Task: estimate the PBE result for rubidium hexafluorobismuthate in R3̄.
Answer: density 4.41 g/cm^3, energy relative to the most stable decomposition products -203 meV per atom and E_coh per atom 3.50 eV atom⁻¹

Q: What does PBE give for Er₂Pt₂Sn in P4/mbm?
A: The density is 12.88 g/cm^3, the energy relative to the most stable decomposition products is 28 meV per atom and the D(E_F) is 0.48 per eV per atom.

Task: estimate the r2SCAN result for BCoTi in P6̄2m.
Answer: density 6.44 g/cm^3, energy relative to the most stable decomposition products 17 meV per atom, E_coh per atom 5.88 eV atom⁻¹ and D(E_F) 0.27 per eV per atom

Q: What does PBE give for SiTe₃U in R3̄?
A: The density is 5.90 g/cm^3, the energy relative to the most stable decomposition products is 118 meV per atom, the E_coh per atom is 3.92 eV atom⁻¹ and the D(E_F) is 0.62 per eV per atom.

Q: What does r²SCAN+rVV10 give for KPdRbTe₂ in Imm2?
A: The density is 4.84 g/cm^3, the energy relative to the most stable decomposition products is 4 meV per atom and the E_coh per atom is 3.17 eV atom⁻¹.

Q: What does r²SCAN+rVV10 give for B1 thallium monochloride?
A: The density is 6.18 g/cm^3, the energy relative to the most stable decomposition products is 38 meV per atom and the E_coh per atom is 3.01 eV atom⁻¹.
In experiments on it, the density is 6.37 g/cm³ (NaCl structure). In experiments on TlCl (Pm-3m), the cohesive energy is 508 kJ/mol (heats of formation).

Task: estimate the r2SCAN result for K2NaAlH5 in C2/m.
Answer: density 1.66 g/cm^3, energy relative to the most stable decomposition products 27 meV per atom and E_coh per atom 2.30 eV atom⁻¹

Task: estimate the r2SCAN result for Be₄HfNi₄ in P4₂/nmc.
Answer: density 7.85 g/cm^3, energy relative to the most stable decomposition products 178 meV per atom, E_coh per atom 4.74 eV atom⁻¹ and D(E_F) 0.50 per eV per atom

Q: What does r2SCAN give for Cr₂NbO₈W in Cmmm?
A: The density is 6.60 g/cm^3, the E_coh per atom is 6.17 eV atom⁻¹ and the D(E_F) is 0.17 per eV per atom.

Q: What does r2SCAN give for Cl₄Cu₂Zn in I4̄?
A: The density is 3.70 g/cm^3, the energy relative to the most stable decomposition products is 27 meV per atom and the E_coh per atom is 2.98 eV atom⁻¹.

Task: estimate the r2SCAN result for SrHgBi in P-6m2.
Answer: density 8.19 g/cm^3, E_coh per atom 2.05 eV atom⁻¹ and D(E_F) 0.72 per eV per atom

Q: What does PBE give for hexagonal rhenium diboride in P6₃/mmc?
A: The density is 12.55 g/cm^3, the energy relative to the most stable decomposition products is -113 meV per atom, the E_coh per atom is 7.21 eV atom⁻¹ and the D(E_F) is 0.21 per eV per atom.
In the lab, it shows a density of 12.68 g/cm³ (hexagonal, theoretical density from lattice).

Task: estimate the r²SCAN+rVV10 result for K2Lu5Au3O10 in R3m.
Answer: density 9.29 g/cm^3, energy relative to the most stable decomposition products 69 meV per atom and E_coh per atom 5.93 eV atom⁻¹

Q: What does r2SCAN give for CaGa₂H₂ in P3̄m1?
A: The density is 4.23 g/cm^3, the energy relative to the most stable decomposition products is -30 meV per atom, the E_coh per atom is 2.93 eV atom⁻¹ and the D(E_F) is 0.04 per eV per atom.

Q: What does r2SCAN give for Ti3Cd in Pm-3m?
A: The density is 5.82 g/cm^3, the energy relative to the most stable decomposition products is 74 meV per atom, the E_coh per atom is 3.77 eV atom⁻¹ and the D(E_F) is 0.68 per eV per atom.

Q: What does r²SCAN+U give for CoO₄V in Imma?
A: The density is 5.14 g/cm^3 and the energy relative to the most stable decomposition products is 80 meV per atom.

Q: What does PBE give for Li5Cu2Al in P4mm?
A: The density is 2.47 g/cm^3, the energy relative to the most stable decomposition products is 16 meV per atom, the E_coh per atom is 2.41 eV atom⁻¹ and the D(E_F) is 0.38 per eV per atom.

Task: estimate the r2SCAN result for Co₂MnTa in Fm3̄m.
Answer: density 11.16 g/cm^3, E_coh per atom 5.45 eV atom⁻¹ and D(E_F) 0.49 per eV per atom

Q: What does r2SCAN give for Al₂Ge₂K in Pnma?
A: The density is 3.35 g/cm^3, the E_coh per atom is 3.31 eV atom⁻¹ and the D(E_F) is 0.32 per eV per atom.

Q: What does r²SCAN+D4 give for iodic anhydride in P2₁?
A: The density is 4.83 g/cm^3.
As measured, I2O5 (P21/c) has a density of 4.98 g/cm³ (298 K).

Q: What does r2SCAN give for MgNb₂Ni₃Sn₃ in I4̄m2?
A: The density is 7.62 g/cm^3, the E_coh per atom is 4.59 eV atom⁻¹ and the D(E_F) is 0.062 per eV per atom.

Q: What does r2SCAN give for ThIr2Zn3 in P6/mmm?
A: The density is 13.01 g/cm^3, the E_coh per atom is 4.62 eV atom⁻¹ and the D(E_F) is 0.45 per eV per atom.

Task: estimate the r2SCAN result for B₂O₆RbTa in Ima2.
Answer: density 4.53 g/cm^3, energy relative to the most stable decomposition products -4 meV per atom and E_coh per atom 6.59 eV atom⁻¹

Task: estimate the r²SCAN+U+rVV10 result for Cs3CoCl5 in I4/mcm.
Answer: density 3.53 g/cm^3 and energy relative to the most stable decomposition products -2 meV per atom

Q: What does r²SCAN+rVV10 give for BaNiO₆Si₂ in I4/mmm?
A: The density is 4.32 g/cm^3, the energy relative to the most stable decomposition products is 43 meV per atom and the E_coh per atom is 6.16 eV atom⁻¹.

Task: estimate the r²SCAN+rVV10 result for TaMoTe4 in Pmma.
Answer: density 8.30 g/cm^3, energy relative to the most stable decomposition products 21 meV per atom, E_coh per atom 4.41 eV atom⁻¹ and D(E_F) 0.50 per eV per atom

Task: estimate the BEEF-vdW result for DyGa₆Hf in Fm3̄m.
Answer: density 8.45 g/cm^3 and D(E_F) 0.29 per eV per atom

Task: estimate the r2SCAN result for cotunnite-type tantalum oxide nitride.
Answer: density 12.76 g/cm^3, energy relative to the most stable decomposition products 259 meV per atom and E_coh per atom 7.12 eV atom⁻¹

Q: What does r2SCAN give for Li6BeO4 in P42/nmc?
A: The density is 2.23 g/cm^3, the energy relative to the most stable decomposition products is 24 meV per atom and the E_coh per atom is 4.38 eV atom⁻¹.

Task: estimate the r2SCAN result for ClCr₂Se₂ in Pnma.
Answer: density 4.74 g/cm^3, energy relative to the most stable decomposition products 23 meV per atom, E_coh per atom 3.64 eV atom⁻¹ and D(E_F) 0.10 per eV per atom

Q: What does r2SCAN give for As₂MgMn₂ in P3̄m1?
A: The density is 4.84 g/cm^3 and the E_coh per atom is 3.33 eV atom⁻¹.

Task: estimate the r2SCAN result for Ga₂Mg₂Zn in P4/mbm.
Answer: density 4.57 g/cm^3, energy relative to the most stable decomposition products 49 meV per atom, E_coh per atom 2.23 eV atom⁻¹ and D(E_F) 0.28 per eV per atom